DFT results

formula	space group	theory	mean surface energy of the equilibrium shape, from slabs that a learned potential relaxed and DFT didn't [J/m²]	share of the equilibrium shape on its main form of face, from slabs that a learned potential relaxed and DFT didn't [%]	flatness of the equilibrium shape, from slabs that a learned potential relaxed and DFT didn't	elongation of the equilibrium shape, from slabs that a learned potential relaxed and DFT didn't	sphericity of the equilibrium shape, from slabs that a learned potential relaxed and DFT didn't
manganese tin boride (Mn$_{6}$Sn$_{2}$B)	No. 189	a learned potential, on slabs that it relaxed and DFT didn't	1.43	36	1	1.13	0.96